BaV$_2$H$_2$ (space group P-3m1) by MACE-MPA-0 (machine-learned potential) -> volume of the unit cell (Z = 1) 89.63 Å³
FeCo$_4$Mn (space group P3m1) by DFT-r2SCAN -> unit cell volume (Z = 1) 68.97 Å³
double perovskite La$_2$NiOsO$_6$ by DFT-PBE -> cell volume (20 atoms) 254.4 Å³
Sr3InGaSn2 (space group Imm2) by DFT-r2SCAN -> unit-cell volume (Z = 2) 456.0 Å³
CsCdAuS2 (space group Cmme) by vdW-DF-cx -> cell volume 545.8 Å³, number of formula units Z 4
Cs$_2$SrOsO$_6$ (space group Fm-3m) by DFT (LDA) -> volume of the conventional unit cell (Z = 4) 641.2 Å³
KLaRuO$_4$ (space group I4mm) by revPBE -> unit cell volume (14 atoms) 197.3 Å³
CaCNP (space group R3m) by DFT-r2SCAN -> unit-cell volume (hexagonal axes) 239.4 Å³, number of formula units Z 3